formula; space group; theory; remark; result
VS2; P63mc; HSE06+D3(BJ); "not the ground state; doubtful"; "unit-cell volume 93.78 Å³; number of atoms in the cell 6"
ordered Mg0.5Zn0.5O; Pmn2_1; DFT (PBEsol); -; "unit cell volume 94.86 Å³; number of atoms in the cell 8"
RuPtGa2; P4/mmm; DFT (r2SCAN); -; "cell volume 56.00 Å³; number of formula units Z 1"
Ti4Ru2Fe4Ir2ZnGa3; Fmm2; DFT (PBEsol); -; unit cell volume (Z = 4) 829.5 Å³
ordered Ga0.5Al0.5; Pm-3m; SCAN; -; "cell volume (2 atoms) 33.69 Å³; volume per atom 16.85 Å³"
In3AlN3As; Pm; hybrid DFT (HSE06); -; "cell volume 141.6 Å³; number of formula units Z 1; volume per atom 17.70 Å³"
Hf3CuSi3; C2/m; DFT (r2SCAN); -; "conventional cell volume 450.8 Å³; number of formula units Z 4"
Hf4AlSiC2; P-6m2; rSCAN; -; "cell volume (8 atoms) 128.1 Å³; volume per atom 16.01 Å³"
ordered Mg0.25Hg0.75S; P-43m; DFT (r2SCAN); -; "unit cell volume 201.0 Å³; number of atoms in the cell 8; volume per atom 25.13 Å³"
Y2TaO5; P-1; DFT (r2SCAN); -; volume of the conventional unit cell (48 atoms) 628.3 Å³
W2RuPt; P4/mmm; DFT-LDA; -; "conventional cell volume 57.97 Å³; number of atoms in the cell 4; volume per atom 14.49 Å³"
C24H16N2; P21/c; SevenNet-l3i5+D3(BJ) (machine-learned potential); -; cell volume (Z = 2) 755.0 Å³
PtCaO2; R-3m; DFT (PBEsol); -; "unit cell volume (hexagonal axes) 178.4 Å³; number of atoms in the cell 12; volume per atom 14.86 Å³"
ordered InSb0.25P0.75; Pm-3m; GFN1-xTB (tight binding); -; unit-cell volume (8 atoms) 167.7 Å³
K2Na5O2Br3; I4/mmm; DFT (PBEsol); -; volume of the conventional unit cell (24 atoms) 538.6 Å³
YPtP; P-6m2; mBEEF; -; "cell volume (Z = 1) 56.55 Å³; volume per atom 18.85 Å³"